Calculated properties

Q: What does DFT (r2SCAN) give for AlB3P4 in No. 160 (remark: without LO-TO splitting)?
A: The highest zone-center phonon frequency is 784 cm-1.

Q: What does r2SCAN+rVV10 give for Ti4GeTe8 in No. 160?
A: The field gradient Vzz (Ge) is -0.56 ×10²¹ V/m², the field gradient's asymmetry (Ge) is 0.00, the quadrupole coupling size (Ge) is 2.64 MHz and the highest NQR line (Ge) is 0.439 MHz.